| Crystal | Space group | System | Method | Remark | Surface energy γ [J/m²] |
|---|---|---|---|---|---|
| erbium trihydride | P-3c1 | (10-10)-oriented surface, outermost layer H, subsurface ErH2 | r²SCAN | - | 1.19 |
| AlMn3 | Fm-3m | (210)-oriented surface | r²SCAN | - | 1.75 |
| cadmium tin phosphide chalcopyrite | - | (103)-oriented surface, outermost layer half a layer of P, subsurface Sn, P and Cd | r2SCAN+rVV10 | - | 0.86 |
| ordered Cs2.5Rb0.5InBiAs | C2/m | (110)-oriented surface | r2SCAN+rVV10 | - | 0.24 |
| Co4MnGe6 | I-42m | (100)-oriented surface | r²SCAN | perhaps lowered by a distortion | 1.31 |
| Bi3SbTe2 | C2/c | (111) surface | r2SCAN+rVV10 | - | 0.39 |
| calcium magnesium silicide | Pnma | (112)-oriented surface | r²SCAN | - | 0.95 |
| rutile stannic oxide | P42/mnm | (101)-oriented surface, 10.7 Å film | r²SCAN | - | 1.75 |
| CoHg4Ag8Ge3O16 | C2 | (110)-oriented surface | r²SCAN | - | 0.57 |
| CuTa2Zr2C3 | P63/mmc | (0001)-oriented surface | r²SCAN | - | 1.87 |
| IrW15B16 | C2 | (113)-oriented surface | r²SCAN | - | 2.23 |
| CaWO4 | I41/amd | (100) surface, 11.0 Å film | HSE06 | - | 0.35 |
| hexagonal La2O2S | P-3m1 | (11-20) surface, 8.0 Å film | PET-OMat-S (machine-learned potential) | - | 0.81 |
| YCrTeO6 | P-31c | (10-10) surface, ending in Cr (out of CrTe) over half a plane of O, half a plane of O, Te (out of CrTe) and Y2O4 | r2SCAN+U | - | 1.50 |
| Al12W | Im-3 | (100)-oriented surface, outermost layer 4 Al, subsurface WAl4 | r²SCAN | - | 1.27 |
| VNb8 | I4/mmm | (105)-oriented surface | r²SCAN | - | 2.36 |
| ScTiRu2 | P4/mmm | (103) surface | PBEsol | - | 2.57 |
| ZnSb2 | P41212 | (111)-oriented surface | r²SCAN | - | 0.45 |
| Sr4Mg3 | I4/mmm | (101) surface, 8.1 Å film | HSE06 | doubtful: it includes the strain energy of another functional's geometry | 0.49 |
| SrLaNb2O3N3 | P1 | (1-10) surface | r²SCAN | may be polar | 1.43 |
| Al4BaO7 | C2/c | (001)-oriented surface | r²SCAN | - | 1.34 |
| Ca122 | I4/mmm | (001)-oriented surface, outermost layer half a layer of Ca, subsurface As | r²SCAN | - | 0.61 |
| scandium(III) sulfate | R-3c | (0001)-oriented surface, outermost layer Sc, subsurface 3 O | r²SCAN | - | 0.95 |
| alpha-Ta5Si3 | I4/mcm | (211) surface | r²SCAN | - | 2.80 |
| AlGeO3 | P-31m | (10-10)-oriented surface, 16.8 Å film | HSE06 | - | 1.36 |
| CuLaTe2 | P21/c | (111)-oriented surface | r2SCAN+rVV10 | - | 0.54 |
| Na2Ba3Ca5B6N12 | P2/m | (010) surface | r²SCAN | - | 0.98 |
| Cs2SiTe3 | C2/m | (010)-oriented surface | r2SCAN+rVV10 | - | 0.20 |
| sulvanite-type copper tantalum selenide | - | (100)-oriented surface | r2SCAN+rVV10 | may be polar | 0.78 |
| pentavanadium octasulfide | P3m1 | (20-21)-oriented surface | r²SCAN | - | 0.50 |
| Ni2Si3 | P63/mmc | (10-13)-oriented surface, outermost layer Ni, subsurface NiSi | r²SCAN | - | 1.59 |
| cubic hafnium(IV) nitride | - | (310)-oriented surface | r²SCAN | - | 2.29 |